Crystal	Space group	Theory	Conventional cell volume [Å³]	Number of formula units Z	Volume per atom [Å³]
orthorhombic ZnMgO2	Cmmm	DFT-PBE	205.0	4	12.82